Calculated properties

Sm2AlGe2 (Immm) by r2SCAN meta-GGA (remark: 4f moments left out) → magnetic moment 0.00 μB per formula unit
CuScO3 (P63/mmc) by r²SCAN+U → magnetic moment 0.00 μB/formula unit
Ba₃GeSe (R3c) by r²SCAN+rVV10 → total spin moment per formula unit 0.00 μB
PbFe₂SnO₆ (Pmn2₁) by DFT (PBEsol) (remark: not the ground state) → magnetic moment 7.18 μB per formula unit
Sr₆BiFe(BO₃)₆ (R-3) by r²SCAN+U → magnetic moment 5.00 μB/formula unit
BaMnO₃ (P6₃mc) by HSE06 hybrid DFT (remark: in its own antiferromagnetic order) → magnetic moment per formula unit 0.00 μB
PbNb2O6 (C2/c) by r2SCAN meta-GGA → total magnetic moment 0.00 μB per formula unit
Ca₃PbSe₄ (Pmmm) by r²SCAN+rVV10 → total spin moment per formula unit 0.00 μB